- stannite CuZn2GaSe4: HSE06 least vertical distance from the electrons' band to the next, near its edge, in HSE06, up to 5 eV 1.36 eV